Simulation summary

| Formula | Symmetry | Case | Functional | Remark | Surface energy [J/m2] |
|---|---|---|---|---|---|
| tetragonal MnCo₄Ga₅ | P4/mmm, tetragonal | (101) facet, CoGa termination above CoGa and MnGa | DFT-r2SCAN | - | 1.94 |
| orthorhombic indium oxide hydroxide (InO(OH)) | Pmn2₁, orthorhombic | (001) facet | DFT-r2SCAN | may be polar | 0.94 |
| Ta3Mn7FeAl | P3m1 | (01-11) surface | DFT-r2SCAN | - | 2.43 |
| Zr5Ge3B | P63/mcm | (10-12) surface | DFT-r2SCAN | - | 1.89 |
| rhombohedral Sc₄PtAu₂Zn | R-3m, rhombohedral | (11-20) facet, film 9.4 angstroms in thickness | r2SCAN+SOC | doubtful: it includes the strain energy of another functional's geometry | 1.26 |
| rhombohedral Ba₃Ge₂Te₆ | R-3c, rhombohedral | (0001) facet | DFT-r2SCAN | - | 0.24 |
| orthorhombic Co₂Mn₃O₈ | Pmn2₁, orthorhombic | (101) facet | DFT-r2SCAN | may be polar | 1.31 |
| sulvanite Cu3VS4 | P-43m | (111) surface | DFT-r2SCAN | may be polar | 0.68 |
| tetragonal Sr₂As | I4/mmm, tetragonal | (001) facet, Sr termination above As | r2SCAN+rVV10 | - | 0.65 |
| L21 Ni₂CuSb | - | (110) facet, film 8.3 angstroms in thickness | DFT-r2SCAN | - | 1.02 |
| monoclinic potassium iron disulfide (KFeS₂) | C2/c, monoclinic | (100) facet | DFT-r2SCAN | - | 0.45 |
| orthorhombic dicopper tin trisulfide (Cu₂SnS₃) | Cmc2₁, orthorhombic | (110) facet, film 11.4 angstroms in thickness | r2SCAN+D3(BJ) | doubtful: it includes the strain energy of another functional's geometry | 0.64 |
| tetragonal Zr₅TaZn₄ | P4/mmm, tetragonal | (110) facet, film 7.1 angstroms in thickness | DFT-r2SCAN | - | 1.83 |
| rhombohedral RhNiSi₄ | R-3m, rhombohedral | (11-20) facet, film 3.9 angstroms in thickness | DFT-HSE06 | doubtful: it includes the strain energy of another functional's geometry | 1.36 |
| monoclinic NaVCl₆ | C2/c, monoclinic | (111) facet | r2SCAN+rVV10 | perhaps lowered by a distortion | 0.18 |
| hexagonal tungsten tetraboride (WB₄) | P6₃/mmc, hexagonal | (20-21) facet | DFT-r2SCAN | - | 3.04 |